La4AgGaO in Cmcm was studied in DFT-r2SCAN, where its unit cell volume equals 773.1 Å³ and its number of atoms in the cell equals 28.
monoclinic La4GeAsSe2 in No. 10 was studied in PET-OMat-S (machine-learned potential), where its unit cell volume equals 236.6 Å³ and its number of atoms in the cell equals 8.